Computed values

CaHfNi4Si4 [P4/mmm, #123] was studied in DFT (r2SCAN), where its shear modulus equals 70.2 GPa, its Young's modulus equals 181 GPa, its Poisson ratio equals 0.29, its density equals 6.62 g/cm³, its hydrostatic bulk modulus equals 144 GPa and its universal anisotropy index equals 0.39.

Within DFT (r2SCAN), Li3VO4 [Pnma, #62] (at 300 K) is found to have a frequency below which heat is carried in 100 nm grains (50%) of 93 cm-1 and a frequency below which heat is carried in 100 nm grains (90%) of 231 cm-1.

Within DFT (r2SCAN), Nb6CuAsP [P-6, #174] is found to have a density of states within about 0.2 eV of the Fermi level of 0.846 states/eV per atom.

Within r2SCAN+U+rVV10, CuFeBr3Cl [P1] is found to have a net magnetic moment of 0.00 μB per atom.

Within HSE06+SOC, n-type conduction in C4H14O6P2Sn [P21/c, #14] is found to have a Seebeck coefficient at 600 K (doping 1e+18 per cm³) of -703 μV/K, a Seebeck coefficient at 600 K (doping 1e+19 per cm³) of -505 μV/K, a Seebeck coefficient at 600 K (doping 1e+20 per cm³) of -309 μV/K and a Seebeck coefficient at 600 K (doping 1e+21 per cm³) of -124 μV/K.

Within DFT (r2SCAN), Fe2Rh3Si [Cmmm, #65] is found to have a resistivity times mean free path along worst axis of 21.3 ×10⁻¹⁶ Ω m² and a spin polarisation of current of 54 %.

YSc8 [I4/mmm, #139] was studied in DFT (r2SCAN), where its resistivity times mean free path along worst axis equals 21.9 ×10⁻¹⁶ Ω m² and its spin polarisation of current equals 13 %.

BaAg4Al6 [P-6m2, #187] was studied in DFT (r2SCAN), where its resistivity times mean free path along worst axis equals 28.0 ×10⁻¹⁶ Ω m².

Within r2SCAN+rVV10 shifted to the HSE06 gap, C13H14FNO2S2Si [P-1, #2] is found to have a refractive index at long wavelengths of 1.78, an electronic permittivity of 3.16, a refractive index at 589 nm of 1.83, a birefringence at long wavelengths of 0.318, a birefringence at 589 nm of 0.372 and a Abbe number of 18.

Ag2Pb3Br8 [C2/m] was studied in r2SCAN+rVV10, where its gap slope with pressure equals -2.9 meV/GPa, its calculated gap slope with log volume equals 0.07 eV, its calculated least direct gap slope with log volume equals 0.41 eV and its hydrostatic bulk modulus equals 23.9 GPa.

Within DFT (r2SCAN), MgInSn2 [Cmcm, #63] is found to have a states at Fermi level with spin-orbit coupling of 0.42 per eV per atom.

KCeZnTe3 [Cmcm, #63] was studied in r2SCAN+rVV10, where its field gradient Vzz (K) equals -0.44 ×10²¹ V/m², its field gradient's asymmetry (K) equals 0.24, its quadrupole coupling size (K) equals 0.639 MHz, its highest NQR line (K) equals 0.323 MHz, its field gradient Vzz (Zn) equals -3.26 ×10²¹ V/m² and its field gradient's asymmetry (Zn) equals 0.42.

SnPd2Cu [P4/mmm, #123] was studied in DFT (r2SCAN), where its density equals 10.69 g/cm³, its mean distance to the nearest neighbour equals 2.768 Å, its lattice constant a equals 4.011 Å, its lattice constant c equals 3.816 Å and its mean distance from the Sn site to its 12 nearest neighbours equals 2.791 Å. Measurements on SnPd2Cu (cabriite, Pmmm) find a density of 10.7 g/cm³ (calculated from measured cell, X-ray).

Mg2FeScMo2O8 [Pmma] was studied in hybrid DFT (HSE06), where its net magnetic moment equals 0.00 μB per atom.

Within r2SCAN+rVV10 with HSE06 band edges, the cubic NiAl(110)/tetragonal CdSiAs2(110) interface (remark: this method failed a lab check: a barrier's change between two metals on one substrate) is found to have an electron barrier of 0.58 eV and a hole barrier of 0.87 eV.

Within DFT (LDA), the (010) face of Bi2Te2Se [P21/m, #11] (4.3 Å film) is found to have a calculated band gap of 0.62 eV. In the lab, Bi2Te2Se (R-3m) shows a band gap of 0.3 eV (n-type).